Simulation summary

AlAu2Nb2 (Cmmm, orthorhombic) by DFT (r2SCAN) => interband ε2 (0.5 eV) 61, interband ε2 (0.75 eV) 40, interband ε2 (1 eV) 30, interband ε2 (1.25 eV) 25, interband ε2 (1.5 eV) 23, interband ε2 (2 eV) 21